First-principles data

compound  space group  functional  remark  result
GaLiO2  #194  PBE  -  unit cell volume 89.14 Å³; number of atoms in the cell 8
KZn2AlO4  I-42m  PBEsol  -  unit cell volume 197.4 Å³; number of formula units Z 2; volume per atom 12.34 Å³
Zn2AgAuLi2  #187  PBE  -  unit cell volume 97.00 Å³; number of formula units Z 1
In2Mg  #189  PET-OMAD-S (machine-learned potential)  -  unit cell volume 143.0 Å³; number of formula units Z 2
Sr2HfZrO6  Fm-3m  SevenNet-0+D3(BJ) (machine-learned potential)  -  unit cell volume 570.8 Å³; number of atoms in the cell 40
YInP2  P3m1  r2SCAN+rVV10  -  unit cell volume (4 atoms) 98.68 Å³
IrOsEr2  #123  r²SCAN  -  unit cell volume (4 atoms) 76.00 Å³
Nb2ZrN3  P2/m  PBEsol  -  unit cell volume (12 atoms) 130.7 Å³
CuNiFe  #156  EAM (force field)  -  unit cell volume (3 atoms) 34.50 Å³
NiGe  #194  PBEsol  -  unit cell volume 54.46 Å³; number of atoms in the cell 4
GaIn2Sb3  #119  revPBE+D3  -  unit cell volume 406.3 Å³; number of formula units Z 2
NbLi3O4  #121  PET-OMat-S (machine-learned potential)  -  unit cell volume 189.3 Å³; number of atoms in the cell 16
In2TeSe2  #8  PBE  -  unit cell volume (30 atoms) 978.0 Å³
AuSrSi  #194  PET-OMat-S (machine-learned potential)  -  unit cell volume 149.3 Å³; number of formula units Z 2
GaAlIn3P5  #6  SOGGA  -  unit cell volume 460.7 Å³; number of formula units Z 2
AlN  Fm-3m  PBE  -  unit cell volume 67.44 Å³; number of formula units Z 4
ZnIn2TiO6  R3  mBEEF  -  unit cell volume (hexagonal axes) 363.2 Å³; number of atoms in the cell 30; volume per atom 12.11 Å³
Cu2Rh4Ir  #44  PBEsol  -  unit cell volume 183.0 Å³; number of atoms in the cell 14
YLa3O4I4  #107  vdW-DF-cx  -  unit cell volume 602.9 Å³; number of atoms in the cell 24; volume per atom 25.12 Å³
Al2Hg2CaBa  #164  SevenNet-l3i5 (machine-learned potential)  -  unit cell volume 169.1 Å³; number of formula units Z 1
VAm2O4  #139  r2SCAN+U  -  unit cell volume 183.8 Å³; number of atoms in the cell 14
delafossite AlAuO2  #166  PBEsol  -  unit cell volume (hexagonal axes) 133.1 Å³; number of formula units Z 3
C26H36N4O6  #2  r2SCAN+rVV10  -  unit cell volume (Z = 1) 596.2 Å³
MnO2  #141  PBE  not the ground state  unit cell volume (Z = 4) 127.0 Å³; volume per atom 10.58 Å³